Computed values

Task: estimate the r²SCAN result for Zn3FeCr8S16 in R3m.
Answer: rms displacement at 298 K (Zn, c) 0.088 Å, rms displacement at 298 K (Zn, perpendicular to c) 0.088 Å, rms displacement at 298 K (Fe, c) 0.085 Å, rms displacement at 298 K (Fe, perpendicular to c) 0.083 Å, rms displacement at 298 K (Cr, c) 0.073 Å and rms displacement at 298 K (Cr, perpendicular to c) 0.074 Å

Task: estimate the r2SCAN+U result for Ba$_{3}$CuO$_{9}$Ta$_{2}$ in C2/m.
Answer: net magnetic moment 0.00 μB per atom

Task: estimate the r²SCAN result for Al$_{2}$InN$_{6}$Sc$_{2}$Y in Cm (sheared by +3% between the [001] and [010] axes).
Answer: calculated smallest direct gap 1.941 eV

Task: estimate the MS2 result for ordered ScAl$_{0.5}$In$_{0.5}$ in Fm$\bar{3}$m.
Answer: formation energy -0.45 eV per atom

Q: What does r2SCAN shifted to the HSE06 gap give for CeGe2O6 in C2/c?
A: The refractive index at long wavelengths is 1.81, the electronic permittivity is 3.27, the refractive index at 589 nm is 1.85, the birefringence at long wavelengths is 0.089, the birefringence at 589 nm is 0.102 and the Abbe number is 24.

Q: What does r²SCAN give for Hf$_{2}$RuZr in P4/mmm?
A: The quadrupole coupling size (Zr) is 10.0 MHz, the highest NQR line (Zr) is 3.01 MHz, the field gradient Vzz (Ru) is -0.97 ×10²¹ V/m², the field gradient's asymmetry (Ru) is 0.00, the quadrupole coupling size (Ru) is 10.8 MHz and the highest NQR line (Ru) is 3.24 MHz.

Task: estimate the r²SCAN result for SnGeSe4 in I-4.
Answer: lowest optical phonon at the zone centre (negative if imaginary) 50.51 cm⁻¹, mean lattice thermal conductivity at 300 K 2.161 W/(m K), lattice thermal conductivity across the c axis at 300 K 1.851 W/(m K) and mean lattice thermal conductivity at 300 K with a single isotope of each element 2.202 W/(m K)

Task: estimate the r²SCAN result for Cu$_{2}$HfS$_{3}$ in P2$_{1}$/m.
Answer: static dielectric constant 16.8